DFT results

Compound & Space group & Functional & Sr 4d PDOS at E_F (states/eV/Sr atom) & Pd 4d PDOS at E_F (states/eV/Pd atom) & P 3p PDOS at E_F (states/eV/P atom) \\
\hline
strontium palladium phosphide SrPd5P2 & #71 & r2SCAN & 0.44 & 0.53 & 0.79 \\